Calculated properties

Calculations on CePt₂ in Fd3̄m with r2SCAN yield a σ_abs/V for a small spherical nanoparticle in water at λ = 400–700 nm of 12 μm²/μm³ and a σ_abs/V for a small spherical nanoparticle in water at λ = 700–1350 nm of 3.8 μm²/μm³.

With r2SCAN, we obtain for CaYPt4 in F-43m a minimum Pt–Pt interatomic distance of 2.70 angstrom, a nearest-neighbour Ca–Pt distance of 3.17 angstrom and a nearest-neighbour Y–Pt distance of 3.17 angstrom.